Simulation summary

cubic CaTe2 (space group Pa-3, #205) / PET-OMat-S+D3(BJ) (machine-learned potential) / conventional cell volume: 416.5 Å³ / number of atoms in the cell: 12 / volume per atom: 34.70 Å³
CaCuBi (space group F-43m) / PET-OMat-S (machine-learned potential) / conventional cell volume (12 atoms): 301.2 Å³
monoclinic Ni2AlP (space group P21/c, #14) / r2SCAN / conventional cell volume: 195.2 Å³ / number of atoms in the cell: 16
InGa2PAs2 (space group P3m1) / PET-OMAD-S (machine-learned potential) / conventional cell volume: 141.8 Å³ / number of atoms in the cell: 6